{"compound": "CsErZnSe3", "space_group": "Cmcm", "system": "Mn on Zn's site", "method": "r2SCAN+rVV10 with HSE06 band edges", "emission linewidth at 300 K for hole capture by the -1 charge state [eV]": 0.33}
{"compound": "α-trisilicon tetranitride", "space_group": "P31c", "system": "Si_i", "method": "r2SCAN with HSE06 band edges", "PL FWHM (300 K, electron capture, initial charge +2) [eV]": 0.60}
{"compound": "thulium oxide iodide", "space_group": "P4/nmm", "system": "V_O", "method": "r2SCAN+rVV10 with HSE06 band edges", "remark": "further charges may be stable", "emission linewidth at 300 K for hole capture by the 0 charge state [eV]": 0.46}
{"compound": "Al7BN8", "space_group": "Cm", "system": "Cr_Al, Wyckoff 4b, (x, y, z) = (0.34, 0.24, 0.17)", "method": "DD-RSH-CAM", "emission linewidth at 300 K for hole capture by the -1 charge state [eV]": 0.69}
{"compound": "Ti(SeO3)2", "space_group": "P21/c", "system": "interstitial Li", "method": "r2SCAN with HSE06 band edges", "remark": "further charges may be stable", "emission linewidth at 300 K for hole capture by the 0 charge state [eV]": 0.64}
{"compound": "bismuthyl nitrate", "space_group": "Pcca", "system": "Cl_O, direct coordinates 0 0.51 0.25, Wyckoff symbol 4c", "method": "r2SCAN+rVV10 with HSE06 band edges", "remark": "further charges may be stable", "emission linewidth at 300 K for hole capture by the -1 charge state [eV]": 0.67}
{"compound": "ZnInGaO4", "space_group": "R3m", "system": "Be on In's site", "method": "r2SCAN with HSE06 band edges", "remark": "further charges may be stable", "PL FWHM (300 K, electron capture, initial charge 0) [eV]": 0.61}
{"compound": "α-lithium aluminum hexafluoride", "system": "V_Li, 4a site at (0.13, 0.65, 0.49)", "method": "r2SCAN with HSE06 band edges", "remark": "further charges may be stable", "PL FWHM (300 K, electron capture, initial charge 0) [eV]": 0.99}
{"compound": "3C-SiC", "space_group": "F-43m", "system": "Ru on C's site", "method": "r2SCAN with HSE06 band edges", "remark": "further charges may be stable", "PL FWHM (300 K, electron capture, initial charge +2) [eV]": 0.40}
{"compound": "Ba3Si2B6O16", "space_group": "P-1", "system": "Al_Si", "method": "r2SCAN with HSE06 band edges", "remark": "further charges may be stable", "PL FWHM (300 K, electron capture, initial charge 0) [eV]": 0.88}
{"compound": "orthorhombic SiAs2", "space_group": "Pbam", "system": "O on As's site, site 4g at 0.17 0.29 0", "method": "r2SCAN+rVV10 with HSE06 band edges", "emission linewidth at 300 K for hole capture by the -1 charge state [eV]": 0.30}
{"compound": "HfI4", "space_group": "C2/c", "system": "Al on Hf's site", "method": "r2SCAN+rVV10 with HSE06 band edges", "PL FWHM (300 K, electron capture, initial charge 0) [eV]": 0.50}
{"compound": "BaBi2O6", "space_group": "P-31m", "system": "Co on Bi's site", "method": "r2SCAN with HSE06 band edges", "remark": "further charges may be stable", "PL FWHM (300 K, electron capture, initial charge +1) [eV]": 0.48}
{"compound": "La4SiO8", "space_group": "Pnma", "system": "N_O, direct coordinates 0.34 0.25 0.76, Wyckoff symbol 4c", "method": "r2SCAN with HSE06 band edges", "PL FWHM (300 K, electron capture, initial charge 0) [eV]": 0.63}
{"compound": "wurtzite aluminium nitride", "space_group": "P63mc", "system": "Ni_i", "method": "DD-RSH-CAM", "emission linewidth at 300 K for hole capture by the +1 charge state [eV]": 0.72}
{"compound": "hexagonal lanthanum sesquioxide", "system": "Mo_La", "method": "DD-RSH-CAM", "PL FWHM (300 K, electron capture, initial charge +3) [eV]": 0.80}
{"compound": "delafossite LaCuO2", "space_group": "R-3m", "system": "Co_Cu", "method": "r2SCAN with HSE06 band edges", "PL FWHM (300 K, electron capture, initial charge +1) [eV]": 0.47}
{"compound": "La2YRhO6", "space_group": "P21/c", "system": "Rh_Y", "method": "r2SCAN with HSE06 band edges", "remark": "further charges may be stable", "emission linewidth at 300 K for hole capture by the -1 charge state [eV]": 0.48}
{"compound": "pyrite-type MgSe2", "system": "Br_Se", "method": "r2SCAN with HSE06 band edges", "emission linewidth at 300 K for hole capture by the -1 charge state [eV]": 0.36}